Task: estimate the r2SCAN result for AgGaSn (space group P4/nmm).
Answer: unscreened free-electron (Drude) plasma energy 7.97 eV, minimum principal-axis bare plasma energy ħω_p,min 5.88 eV, lowest plasmon energy 12.61 eV, localized surface plasmon resonance quality factor −ε_1/ε_2 at 633 nm 1.2, absorptance averaged over the solar spectrum in the opaque limit 18 % and light transmittance τ_v of a 10 nm layer 15 %

Task: estimate the r2SCAN result for Fe5Co2 (space group R-3m).
Answer: unscreened free-electron (Drude) plasma energy 6.27 eV, minimum principal-axis bare plasma energy ħω_p,min 6.09 eV, lowest plasmon energy 6.98 eV, localized surface plasmon resonance quality factor −ε_1/ε_2 at 633 nm 0.08, absorptance averaged over the solar spectrum in the opaque limit 38 % and light transmittance τ_v of a 10 nm layer 24 %

Q: What does r2SCAN give for NbW3 (space group P4/mmm)?
A: The unscreened free-electron (Drude) plasma energy is 7.15 eV, the lowest plasmon energy is 15.21 eV, the localized surface plasmon resonance quality factor −ε_1/ε_2 at 633 nm is 0.14, the absorptance averaged over the solar spectrum in the opaque limit is 36 %, the light transmittance τ_v of a 10 nm layer is 19 % and the hyperbolic bandwidth is 0.00 eV.

Q: What does r2SCAN give for YCoNiB2 (space group I-4m2)?
A: The unscreened free-electron (Drude) plasma energy is 4.50 eV, the minimum principal-axis bare plasma energy ħω_p,min is 4.17 eV, the lowest plasmon energy is 14.21 eV, the absorptance averaged over the solar spectrum in the opaque limit is 46 %, the light transmittance τ_v of a 10 nm layer is 32 % and the hyperbolic bandwidth is 0.00 eV.

Q: What does r2SCAN give for ScCoAl2 (space group Cmcm)?
A: The unscreened free-electron (Drude) plasma energy is 4.05 eV, the minimum principal-axis bare plasma energy ħω_p,min is 3.63 eV, the lowest plasmon energy is 15.97 eV, the absorptance averaged over the solar spectrum in the opaque limit is 42 %, the light transmittance τ_v of a 10 nm layer is 22 % and the hyperbolic bandwidth is 0.00 eV.

Task: estimate the r2SCAN result for AgIn5 (space group Cmmm).
Answer: unscreened free-electron (Drude) plasma energy 9.18 eV, minimum principal-axis bare plasma energy ħω_p,min 8.99 eV, lowest plasmon energy 11.11 eV, localized surface plasmon resonance quality factor −ε_1/ε_2 at 633 nm 2.5, absorptance averaged over the solar spectrum in the opaque limit 11 % and light transmittance τ_v of a 10 nm layer 15 %

Q: What does r2SCAN give for Cu3Si (tricopper silicide) (space group Pm-3n)?
A: The unscreened free-electron (Drude) plasma energy is 5.21 eV, the lowest plasmon energy is 18.50 eV, the localized surface plasmon resonance quality factor −ε_1/ε_2 at 633 nm is 0.07, the absorptance averaged over the solar spectrum in the opaque limit is 38 %, the light transmittance τ_v of a 10 nm layer is 12 % and the mean ε2 over 800–2500 nm (interband only, no Drude term) is 19.

Task: estimate the r2SCAN result for MgPt2Ge (space group Cmcm).
Answer: unscreened free-electron (Drude) plasma energy 5.06 eV, minimum principal-axis bare plasma energy ħω_p,min 3.72 eV, lowest plasmon energy 16.94 eV, localized surface plasmon resonance quality factor −ε_1/ε_2 at 633 nm 0.17, absorptance averaged over the solar spectrum in the opaque limit 41 % and light transmittance τ_v of a 10 nm layer 27 %

Task: estimate the r2SCAN result for HfZrIn (space group I4mm).
Answer: unscreened free-electron (Drude) plasma energy 3.77 eV, minimum principal-axis bare plasma energy ħω_p,min 1.61 eV, lowest plasmon energy 14.83 eV, absorptance averaged over the solar spectrum in the opaque limit 45 %, light transmittance τ_v of a 10 nm layer 20 % and hyperbolic bandwidth 0.09 eV

Task: estimate the r2SCAN result for LaMg4Pd (space group Pmma).
Answer: unscreened free-electron (Drude) plasma energy 3.30 eV, minimum principal-axis bare plasma energy ħω_p,min 2.70 eV, lowest plasmon energy 10.57 eV, localized surface plasmon resonance quality factor −ε_1/ε_2 at 633 nm 0.72, absorptance averaged over the solar spectrum in the opaque limit 33 % and light transmittance τ_v of a 10 nm layer 29 %

Task: estimate the r2SCAN result for YbGaAl (space group P63/mmc).
Answer: unscreened free-electron (Drude) plasma energy 3.89 eV, minimum principal-axis bare plasma energy ħω_p,min 3.57 eV, lowest plasmon energy 14.09 eV, absorptance averaged over the solar spectrum in the opaque limit 39 %, light transmittance τ_v of a 10 nm layer 24 % and hyperbolic bandwidth 0.00 eV

Task: estimate the r2SCAN result for Zr4InC2S (space group P-6m2).
Answer: unscreened free-electron (Drude) plasma energy 2.99 eV, minimum principal-axis bare plasma energy ħω_p,min 1.82 eV, lowest plasmon energy 16.86 eV, absorptance averaged over the solar spectrum in the opaque limit 48 %, light transmittance τ_v of a 10 nm layer 31 % and hyperbolic bandwidth 0.00 eV

Task: estimate the r2SCAN result for Sc3Cu2Al4 (space group C2/m).
Answer: unscreened free-electron (Drude) plasma energy 3.91 eV, minimum principal-axis bare plasma energy ħω_p,min 3.39 eV, lowest plasmon energy 14.45 eV, localized surface plasmon resonance quality factor −ε_1/ε_2 at 633 nm 0.27, absorptance averaged over the solar spectrum in the opaque limit 43 % and light transmittance τ_v of a 10 nm layer 38 %

Task: estimate the r2SCAN result for Sr2Ir2GaSi (space group P4mm).
Answer: unscreened free-electron (Drude) plasma energy 3.19 eV, minimum principal-axis bare plasma energy ħω_p,min 3.13 eV, lowest plasmon energy 0.67 eV, energy width of the transparent range above the plasmon 0.00 eV, localized surface plasmon resonance quality factor −ε_1/ε_2 at 633 nm 0.04 and absorptance averaged over the solar spectrum in the opaque limit 51 %

Task: estimate the r2SCAN result for Ba2GaSn3 (space group Cm).
Answer: unscreened free-electron (Drude) plasma energy 2.91 eV, minimum principal-axis bare plasma energy ħω_p,min 2.64 eV, lowest plasmon energy 10.55 eV, absorptance averaged over the solar spectrum in the opaque limit 57 %, light transmittance τ_v of a 10 nm layer 26 % and hyperbolic bandwidth 0.00 eV

Task: estimate the r2SCAN result for YRh3Si7 (space group R-3c).
Answer: unscreened free-electron (Drude) plasma energy 1.58 eV, minimum principal-axis bare plasma energy ħω_p,min 1.02 eV, lowest plasmon energy 19.30 eV, interband absorption onset energy 0.32 eV, absorptance averaged over the solar spectrum in the opaque limit 50 % and light transmittance τ_v of a 10 nm layer 21 %